DFT results

At the DFT (r2SCAN) level, Ta2MoCN2 [Ama2] shows a unit cell volume of 271.6 Å³ and a number of atoms in the cell of 24.
According to DFT (r2SCAN), Al<sub>2</sub>VLa [Pmma] has a unit cell volume (48 atoms) of 1070 Å³.
According to GFN1-xTB (tight binding), AlGa<sub>2</sub>InP<sub>3</sub>Sb [Cm] has a unit cell volume of 381.5 Å³ and a number of formula units Z of 2.
According to r²SCAN+SOC, Cu<sub>2</sub>LaMg [R-3m] has a unit cell volume (hexagonal axes, Z = 3) of 250.7 Å³.
According to r²SCAN+D3(BJ), C2H7ClN4O5 [P21/c] has a unit cell volume of 700.1 Å³ and a number of formula units Z of 4.
According to DFT (PBEsol), ZnCdS<sub>2</sub> [P3m1] has a unit cell volume of 263.1 Å³ and a number of formula units Z of 3.
At the DFT (r2SCAN) level, InNa<sub>2</sub>CsCl<sub>6</sub> [R3] shows a unit cell volume (hexagonal axes) of 861.0 Å³ and a number of atoms in the cell of 30.
At the rVV10 level, MgTe<sub>3</sub> [P-42<sub>1</sub>m] shows a unit cell volume (Z = 2) of 282.1 Å³.
According to DFT (PBEsol), CaZrO<sub>3</sub> (calcium zirconate) [R-3] has a unit cell volume (hexagonal axes, Z = 6) of 403.4 Å³.
At the MACE-MPA-0 (machine-learned potential) level, GeTiO<sub>4</sub> [F-43m] shows a unit cell volume of 554.7 Å³ and a number of atoms in the cell of 24.
At the DFT (r2SCAN) level, SrTiV2O8 [P-3m1] shows a unit cell volume of 175.0 Å³ and a number of formula units Z of 1.
At the r²SCANh level, Mn3Si [I4/mmm] shows a unit cell volume (8 atoms) of 111.1 Å³ and a volume per atom of 13.89 Å³.